According to DFT-PBEsol, CsKInBi in R3m has a volume of the unit cell (hexagonal axes, Z = 3) of 509.7 Å³.
At the DFT-r2SCAN level, RaB3O5Cl in P-42_1m shows a unit cell volume of 289.2 Å³ and a number of formula units Z of 2.
According to DFT-PBEsol, Ti2Rh5Co2Al5 in P4mm has a unit cell volume (Z = 1) of 182.4 Å³.
According to rev-vdW-DF2, MoO2Br2 in Cc has a conventional cell volume (Z = 4) of 450.4 Å³ and a volume per atom of 22.52 Å³.
According to DFT-PBEsol, Ag2HgGeO4 in Ama2 has a volume of the conventional unit cell (Z = 4) of 480.4 Å³ and a volume per atom of 15.01 Å³.
According to r2SCAN+rVV10, Be2TiN2 in P-3m1 has a volume of the conventional unit cell (Z = 1) of 37.80 Å³.
According to PET-OMat-S (machine-learned potential), pyrochlore In2Ge2O7 has a unit cell volume of 964.8 Å³ and a number of formula units Z of 8.
According to r2SCAN+rVV10, Na8As2Se in C2/m has a volume of the unit cell (Z = 2) of 531.3 Å³.
According to SCAN+rVV10, CsKBrI in R3m has a unit cell volume (hexagonal axes) of 538.2 Å³, a number of formula units Z of 3 and a volume per atom of 44.85 Å³.
At the DFT-PBEsol level, ZrSiO4 in I4_1/amd shows a unit cell volume of 262.2 Å³ and a number of atoms in the cell of 24.
At the r2SCANh level, KLa2NiO5 in P2_1/c shows a volume of the conventional unit cell (18 atoms) of 267.3 Å³.
According to DFT-r2SCAN, BaZrN2 in I-42d has a unit cell volume (16 atoms) of 310.9 Å³.